DFT results

We ran AM05 on Li2GeSe3 (space group Imm2) and found that its unit cell volume (12 atoms) is 289.7 Å³.